We ran r2SCAN + spin-orbit coupling on holes in Ba4B2ON4 (Cmce) and found that its maximum PF/τ at 300 K is 14 ×10¹⁰ W/(m K² s), its maximum PF/τ at 600 K is 22 ×10¹⁰ W/(m K² s) and its maximum PF/τ at 900 K is 25 ×10¹⁰ W/(m K² s).